Task: estimate the r²SCAN+rVV10 with HSE06 band edges result for an YNiSb(110)/SrS(100) heterostructure.
Answer: valence-band offset (film minus the substrate) 2.33 eV and conduction-band offset (film minus the substrate) -0.69 eV

Q: What does r²SCAN+rVV10 with HSE06 band edges give for a La2O2Te(101)/OsAl2(101) heterostructure?
A: The valence-band offset (film minus the substrate) is -1.34 eV and the conduction-band offset (film minus the substrate) is 0.24 eV.

Task: estimate the r²SCAN+rVV10 with HSE06 band edges result for P-421m AgYTe2(001) on C2/c LaNbO4(110).
Answer: valence-band offset (film minus the substrate) 1.82 eV and conduction-band offset (film minus the substrate) -2.01 eV

Task: estimate the r²SCAN+rVV10 with HSE06 band edges result for R-3m RbNdS2(10-11) on I4/mmm La2O2Te(102), fit 2 (remark: 4f levels left out).
Answer: valence-band offset (film minus the substrate) -1.31 eV and conduction-band offset (film minus the substrate) -0.855 eV

Q: What does r²SCAN+rVV10 with HSE06 band edges give for a SrBi2Ta2O9(110)/CuGaSe2(101) heterostructure?
A: The valence-band offset (film minus the substrate) is -2.00 eV and the conduction-band offset (film minus the substrate) is 0.375 eV.

Task: estimate the r²SCAN+rVV10 with HSE06 band edges result for a RbLaO2(10-11)/rhombohedral InSe(0001) heterostructure.
Answer: valence-band offset (film minus the substrate) 0.371 eV and conduction-band offset (film minus the substrate) 3.99 eV

Task: estimate the r²SCAN+rVV10 with HSE06 band edges result for a Ge2ON2(110)/SiGe(110) heterostructure.
Answer: valence-band offset (film minus the substrate) -2.67 eV and conduction-band offset (film minus the substrate) 0.778 eV

Q: What does r²SCAN+rVV10 with HSE06 band edges give for a CaBr2(010)/CdTe(100) heterostructure?
A: The valence-band offset (film minus the substrate) is -2.26 eV and the conduction-band offset (film minus the substrate) is 2.34 eV.

Task: estimate the r²SCAN+rVV10 with HSE06 band edges result for a ZnWO4(110)/As2Se3(010) heterostructure.
Answer: valence-band offset (film minus the substrate) -3.85 eV and conduction-band offset (film minus the substrate) -1.47 eV

Q: What does r²SCAN+rVV10 with HSE06 band edges give for I4/mmm CaO2(001) on R-3m NaTmS2(0001) (remark: 4f levels left out)?
A: The valence-band offset (film minus the substrate) is -2.32 eV.

Task: estimate the r²SCAN+rVV10 with HSE06 band edges result for Fd-3m Si(100) on P63/m Si3N4(10-10), fit 2.
Answer: valence-band offset (film minus the substrate) 2.29 eV and conduction-band offset (film minus the substrate) -2.39 eV
Measurements on the interface of Si with Si3N4 (amorphous) find a valence band offset of 1.78 eV (in size, film, (001) face, face is that of the Si substrate) and a conduction band offset of 2.1 eV (Si3N4's edge is the higher, film, approximate, polycrystalline Si gate).

Q: What does r²SCAN+rVV10 with HSE06 band edges give for a Bi2In4S9(001)/LaTaO4(001) heterostructure?
A: The valence-band offset (film minus the substrate) is 1.65 eV.

Task: estimate the r²SCAN+rVV10 with HSE06 band edges result for a CaZn2P2(0001)/InN(10-10) heterostructure.
Answer: valence-band offset (film minus the substrate) 0.976 eV and conduction-band offset (film minus the substrate) 1.79 eV

Q: What does r²SCAN+rVV10 with HSE06 band edges give for P-4m2 AlInP2(100) [zincblende (110)] on Pnma Ca3AsN(100)?
A: The valence-band offset (film minus the substrate) is 0.42 eV and the conduction-band offset (film minus the substrate) is 0.98 eV.

Task: estimate the r²SCAN+rVV10 with HSE06 band edges result for a BaSe(100)/cubic ZnS(100) heterostructure.
Answer: valence-band offset (film minus the substrate) -0.204 eV and conduction-band offset (film minus the substrate) -0.941 eV

Q: What does r²SCAN+rVV10 with HSE06 band edges give for Fm-3m CsF(100) on Pbam PbZrO3(001)?
A: The valence-band offset (film minus the substrate) is -2.96 eV and the conduction-band offset (film minus the substrate) is 0.855 eV.

Q: What does r²SCAN+rVV10 with HSE06 band edges give for a La2Pd2O5(100)/Al4C3(0001) heterostructure?
A: The valence-band offset (film minus the substrate) is -1.38 eV and the conduction-band offset (film minus the substrate) is -0.667 eV.

Task: estimate the r²SCAN+rVV10 with HSE06 band edges result for an AlSb(110)/LiO(11-20) heterostructure.
Answer: valence-band offset (film minus the substrate) 2.85 eV and conduction-band offset (film minus the substrate) 0.0471 eV

Q: What does r²SCAN+rVV10 with HSE06 band edges give for a tetragonal ZrO2(101)/ε-GaSe(0001) heterostructure?
A: The valence-band offset (film minus the substrate) is -1.92 eV and the conduction-band offset (film minus the substrate) is 1.99 eV.

Task: estimate the r²SCAN+rVV10 with HSE06 band edges result for an AlPO4(0001)/Sc2O2S(0001) heterostructure.
Answer: valence-band offset (film minus the substrate) -2.82 eV and conduction-band offset (film minus the substrate) 1.78 eV

Task: estimate the r²SCAN+rVV10 with HSE06 band edges result for a MgF2(100)/ZnSnF6(11-20) heterostructure.
Answer: valence-band offset (film minus the substrate) 0.0522 eV and conduction-band offset (film minus the substrate) 3.36 eV

Q: What does r²SCAN+rVV10 with HSE06 band edges give for a Ca4P2O(001)/InGaAs2(100) [zincblende (110)] heterostructure?
A: The valence-band offset (film minus the substrate) is -0.464 eV and the conduction-band offset (film minus the substrate) is 1.01 eV.

Q: What does r²SCAN+rVV10 with HSE06 band edges give for a SiO2(100) (P4_12_12)/Si(111) heterostructure, coincidence cell 2?
A: The valence-band offset (film minus the substrate) is -3.68 eV and the conduction-band offset (film minus the substrate) is 2.76 eV.
In the lab, the interface of Si with SiO2 shows a valence band offset of 4.6 eV (Si's edge is the higher, approximate, gate oxide on Si). In the lab, the interface of Si with SiO2 (amorphous) shows a conduction band offset of 3.1 eV (SiO2's edge is the higher, film).

Task: estimate the r²SCAN+rVV10 with HSE06 band edges result for a KCl(100)/K2PdCl4(001) heterostructure.
Answer: valence-band offset (film minus the substrate) -0.851 eV and conduction-band offset (film minus the substrate) 2.69 eV

Task: estimate the r²SCAN+rVV10 with HSE06 band edges result for P-3m1 Er2O2Se(01-11) on P-3m1 AgScSe2(10-12), fit 4 (remark: 4f levels left out).
Answer: valence-band offset (film minus the substrate) -0.769 eV and conduction-band offset (film minus the substrate) 0.855 eV

Q: What does r²SCAN+rVV10 with HSE06 band edges give for a GeS(001)/Sc2S3(001) heterostructure?
A: The valence-band offset (film minus the substrate) is 0.84 eV and the conduction-band offset (film minus the substrate) is 0.60 eV.

Task: estimate the r²SCAN+rVV10 with HSE06 band edges result for a GdGaO3(001)/LaTaO4(001) heterostructure (remark: 4f levels left out).
Answer: valence-band offset (film minus the substrate) -0.702 eV and conduction-band offset (film minus the substrate) 0.123 eV

Task: estimate the r²SCAN+rVV10 with HSE06 band edges result for a CeO2(110)/Bi2In4S9(001) heterostructure.
Answer: valence-band offset (film minus the substrate) -1.69 eV

Q: What does r²SCAN+rVV10 with HSE06 band edges give for a K3P(10-10)/GaAs(110) heterostructure?
A: The valence-band offset (film minus the substrate) is 0.177 eV and the conduction-band offset (film minus the substrate) is -0.256 eV.

Q: What does r²SCAN+rVV10 with HSE06 band edges give for R3m MoS2(0001) on P42/mnm SnO2(101)?
A: The valence-band offset (film minus the substrate) is 2.32 eV and the conduction-band offset (film minus the substrate) is 0.881 eV.

Task: estimate the r²SCAN+rVV10 with HSE06 band edges result for Fm-3m RbF(100) on Amm2 BaTiO3(100).
Answer: valence-band offset (film minus the substrate) -2.55 eV and conduction-band offset (film minus the substrate) 1.68 eV

Q: What does r²SCAN+rVV10 with HSE06 band edges give for I4/mmm Rb2HgO2(001) on Fd-3m Ge(100)?
A: The valence-band offset (film minus the substrate) is -0.534 eV and the conduction-band offset (film minus the substrate) is 2.19 eV.